Calculated properties

According to r2SCAN, FeCoGa$_2$ (#139) has an absorption of a small sphere in water (400 to 700 nm) of 14 μm²/μm³ and an absorption of a small sphere in water (700 to 1350 nm) of 4.0 μm²/μm³. According to r2SCAN, Y$_2$AgAu$_6$ (#12) has an absorption of a small sphere in water (400 to 700 nm) of 23 μm²/μm³ and an absorption of a small sphere in water (700 to 1350 nm) of 6.4 μm²/μm³. According to r2SCAN, La$_3$ScMg$_2$ (#123) has an absorption of a small sphere in water (400 to 700 nm) of 19 μm²/μm³ and an absorption of a small sphere in water (700 to 1350 nm) of 5.1 μm²/μm³. According to r2SCAN, Sc2MgP2 (P4/mbm) has an absorption of a small sphere in water (400 to 700 nm) of 15 μm²/μm³ and an absorption of a small sphere in water (700 to 1350 nm) of 3.5 μm²/μm³.